* Ca2P2Se6 in P2_1/c, No. 14, electron carriers: r2SCAN with spin–orbit coupling thermoelectric power (TEP) at 900 K with doping of 1e+18 per cubic centimetre -751 μV K⁻¹, thermoelectric power (TEP) at 900 K with doping of 1e+19 per cubic centimetre -553 μV K⁻¹, thermoelectric power (TEP) at 900 K with doping of 1e+20 per cubic centimetre -355 μV K⁻¹, thermoelectric power (TEP) at 900 K with doping of 1e+21 per cubic centimetre -161 μV K⁻¹
* olivine-type Ca2SnS4, electron carriers: r2SCAN with spin–orbit coupling thermoelectric power (TEP) at 900 K with doping of 1e+18 per cubic centimetre -701 μV K⁻¹, thermoelectric power (TEP) at 900 K with doping of 1e+19 per cubic centimetre -503 μV K⁻¹, thermoelectric power (TEP) at 900 K with doping of 1e+20 per cubic centimetre -305 μV K⁻¹, thermoelectric power (TEP) at 900 K with doping of 1e+21 per cubic centimetre -113 μV K⁻¹
* Ga2Al4O9 in P-3c1, holes: r2SCAN with spin–orbit coupling thermoelectric power (TEP) at 900 K with doping of 1e+18 per cubic centimetre 851 μV K⁻¹, thermoelectric power (TEP) at 900 K with doping of 1e+19 per cubic centimetre 653 μV K⁻¹, thermoelectric power (TEP) at 900 K with doping of 1e+20 per cubic centimetre 454 μV K⁻¹, thermoelectric power (TEP) at 900 K with doping of 1e+21 per cubic centimetre 258 μV K⁻¹
* Zn2GaPN4 in I-4, No. 82, hole transport: HSE06 with spin–orbit coupling thermoelectric power (TEP) at 900 K with doping of 1e+18 per cubic centimetre 801 μV K⁻¹, thermoelectric power (TEP) at 900 K with doping of 1e+19 per cubic centimetre 603 μV K⁻¹, thermoelectric power (TEP) at 900 K with doping of 1e+20 per cubic centimetre 406 μV K⁻¹, thermoelectric power (TEP) at 900 K with doping of 1e+21 per cubic centimetre 220 μV K⁻¹
* ordered Bi2Te1.5Se1.5 in R3m, No. 160, hole transport: r2SCAN with spin–orbit coupling (remark: The undoped crystal's own electrons and holes change the coefficient by 10 μV/K or more up to 10¹⁹ per cm³ at 300 K, up to 10²⁰ at 600 K and up to 10²⁰ at 900 K, and the second set's often at heavier doping and lower temperature too. Those values hang on the gap, and on giving electrons and holes the same relaxation time. r2SCAN usually makes a gap too narrow. HSE06 gives these bands a gap of 0.17 eV) thermoelectric power (TEP) at 900 K with doping of 1e+20 per cubic centimetre 151 μV K⁻¹, thermoelectric power (TEP) at 900 K with doping of 1e+21 per cubic centimetre 101 μV K⁻¹
* AgGa(SeO4)2 in C2/m, holes: HSE06 with spin–orbit coupling (remark: The holes are so heavy that they may hop rather than move in bands, which the calculation assumes) thermoelectric power (TEP) at 900 K with doping of 1e+18 per cubic centimetre 826 μV K⁻¹, thermoelectric power (TEP) at 900 K with doping of 1e+19 per cubic centimetre 628 μV K⁻¹, thermoelectric power (TEP) at 900 K with doping of 1e+20 per cubic centimetre 429 μV K⁻¹, thermoelectric power (TEP) at 900 K with doping of 1e+21 per cubic centimetre 229 μV K⁻¹
* LaScO3 in R-3c, No. 167, electron carriers: HSE06 with spin–orbit coupling thermoelectric power (TEP) at 900 K with doping of 1e+18 per cubic centimetre -723 μV K⁻¹, thermoelectric power (TEP) at 900 K with doping of 1e+19 per cubic centimetre -525 μV K⁻¹, thermoelectric power (TEP) at 900 K with doping of 1e+20 per cubic centimetre -334 μV K⁻¹, thermoelectric power (TEP) at 900 K with doping of 1e+21 per cubic centimetre -176 μV K⁻¹
* La2ReO5 in I4/m, No. 87, hole transport: HSE06 with spin–orbit coupling thermoelectric power (TEP) at 900 K with doping of 1e+18 per cubic centimetre 795 μV K⁻¹, thermoelectric power (TEP) at 900 K with doping of 1e+19 per cubic centimetre 596 μV K⁻¹, thermoelectric power (TEP) at 900 K with doping of 1e+20 per cubic centimetre 398 μV K⁻¹, thermoelectric power (TEP) at 900 K with doping of 1e+21 per cubic centimetre 194 μV K⁻¹
* C6H10CdCl4N2 in P2_1/c, No. 14, hole transport: HSE06 with spin–orbit coupling thermoelectric power (TEP) at 900 K with doping of 1e+18 per cubic centimetre 716 μV K⁻¹, thermoelectric power (TEP) at 900 K with doping of 1e+19 per cubic centimetre 518 μV K⁻¹, thermoelectric power (TEP) at 900 K with doping of 1e+20 per cubic centimetre 322 μV K⁻¹, thermoelectric power (TEP) at 900 K with doping of 1e+21 per cubic centimetre 141 μV K⁻¹
* nevskite (BiSe) in P-3m1, No. 164, hole transport: HSE06 with spin–orbit coupling thermoelectric power (TEP) at 900 K with doping of 1e+18 per cubic centimetre -44 μV K⁻¹, thermoelectric power (TEP) at 900 K with doping of 1e+19 per cubic centimetre -42 μV K⁻¹, thermoelectric power (TEP) at 900 K with doping of 1e+20 per cubic centimetre -21 μV K⁻¹, thermoelectric power (TEP) at 900 K with doping of 1e+21 per cubic centimetre 27 μV K⁻¹
* Tl2ZrS3 in P2_1/m, No. 11, hole transport: HSE06 with spin–orbit coupling thermoelectric power (TEP) at 900 K with doping of 1e+18 per cubic centimetre 553 μV K⁻¹, thermoelectric power (TEP) at 900 K with doping of 1e+19 per cubic centimetre 357 μV K⁻¹, thermoelectric power (TEP) at 900 K with doping of 1e+20 per cubic centimetre 172 μV K⁻¹, thermoelectric power (TEP) at 900 K with doping of 1e+21 per cubic centimetre 64 μV K⁻¹
* Sr3GeO in Imma, No. 74, electron carriers: r2SCAN with spin–orbit coupling (remark: The undoped crystal's own electrons and holes change the coefficient by 10 μV/K or more up to 10¹⁸ per cm³ at 600 K and up to 10¹⁹ at 900 K, and the second set's often at heavier doping and lower temperature too. Those values hang on the gap, and on giving electrons and holes the same relaxation time. r2SCAN usually makes a gap too narrow. HSE06 gives these bands a gap of 0.56 eV) thermoelectric power (TEP) at 900 K with doping of 1e+18 per cubic centimetre -61 μV K⁻¹, thermoelectric power (TEP) at 900 K with doping of 1e+19 per cubic centimetre -280 μV K⁻¹, thermoelectric power (TEP) at 900 K with doping of 1e+20 per cubic centimetre -168 μV K⁻¹, thermoelectric power (TEP) at 900 K with doping of 1e+21 per cubic centimetre -69 μV K⁻¹